Simulation summary

Task: estimate the PET-OMat-S (machine-learned potential) result for Cu4Hf2Se5S [Pm].
Answer: volume of the unit cell 255.1 Å³, number of formula units Z 1 and volume per atom 21.26 Å³